Within HSE06, Pb3Ga2La4Ge3 [C2] is found to have a density of states within about 0.4 eV of the Fermi level of 0.387 states/eV per atom.
YHfZr2P4 [P2/m] was studied in r2SCAN, where its electrons per atom (filled shells, Y 4d) equals 2.2, its electrons per atom (filled shells, Hf 5d) equals 3.0, its electrons per atom (filled shells, Zr 4d) equals 3.0, its band centre from the Fermi level (filled shells, Zr 4d) equals -3.48 eV, its electrons per atom (filled shells, P 3p) equals 3.8 and its band centre from the Fermi level (filled shells, P 3p) equals -3.94 eV.
LuAuSSe [R-3m] (on the lattice of LuAgSSe) was studied in PBEsol (remark: without LO-TO splitting), where its highest zone-center phonon frequency equals 292 cm-1.
Within r2SCAN+DMFT at 600 K with a fixed double counting, paramagnetic, with an assumed rate for phonons, Zn7Fe [Fm-3m] (remark: with mostly assumed scattering) is found to have a resistivity at 600 K by DMFT of 62 μΩ cm.
Within r2SCAN+rVV10 shifted to the HSE06 gap, AlInSe2 [P-1] is found to have a calculated onset above band gap of 0.52 eV, an onset of direct absorption at 10 per μm of 2.21 eV, a direct absorption at 589 nm of 9.5 per μm and an efficiency of an ideal solar cell 0.5 μm thick by direct absorption of 17.9 %.
Within TASK, AlB2N2P [I-4m2] (+1.5% axial strain in the [001] direction) is found to have a calculated band gap of 1.70 eV.
Ag4HgF12 [Immm] was studied in r2SCAN, where its net magnetic moment equals 0.00 μB/atom.
Ag3SF [R3] was studied in r2SCAN, where its bulk modulus equals 49 GPa.
Sc3TaFe8 [P3m1] was studied in r2SCAN, where its states at the Fermi level equals 0.31 per eV per atom.
CuWTi [P4/nmm] ((110)-plane biaxial strain: +3.6%, cell clamped out of plane) was studied in PBEsol, where its density of states within about 0.2 eV of the Fermi level equals 0.561 states/eV per atom, its Drude plasma energy (mean over directions) equals 4.168 eV, its resistivity times mean free path, ρλ (mean over directions) equals 12.27 10⁻¹⁶ Ω m², its energy relative to the unstrained cell equals 47.22 meV/atom and its mean in-plane stress, positive in tension equals 13.37 GPa.
Within r2SCAN+U and HSE06, Tl2Mn(H2P2O7)2·2H2O [P-1] is found to have a highest polar longitudinal frequency of 3441 cm-1.
CoCrTi [Amm2] was studied in r2SCAN, where its formation energy equals -0.05 eV/atom.
Within PET-OMat-S (machine-learned potential), Ru2Pt2PdMn2Ni [C2/m] (on the lattice of Fe2Pt2PdMn2Ni) is found to have a shear modulus (Hill average) of 99.75 GPa, a Young's modulus (Hill average) of 260.3 GPa, a Poisson's ratio (Hill average) of 0.305, a longitudinal speed of sound in a polycrystal of 5.207 km/s, a transverse speed of sound in a polycrystal of 2.759 km/s and an elastic Debye temperature of 383.3 K.
Within r2SCAN + spin-orbit coupling, hole carriers in RhScLa2O6 [P21/c] (remark: The holes are so heavy that they may hop rather than move in bands, which the calculation assumes) is found to have a Seebeck coefficient at 900 K (doping 1e+18 per cm³) of 852 μV/K, a Seebeck coefficient at 900 K (doping 1e+19 per cm³) of 654 μV/K, a Seebeck coefficient at 900 K (doping 1e+20 per cm³) of 456 μV/K and a Seebeck coefficient at 900 K (doping 1e+21 per cm³) of 261 μV/K.
GaPt2MgCa [I-4m2] was studied in r2SCAN, where its formation energy equals -0.91 eV/atom.
Pt2VMoSe8 [P2/m] was studied in r2SCAN+rVV10 (remark: doubtful), where its net magnetic moment equals 0.26 μB/atom.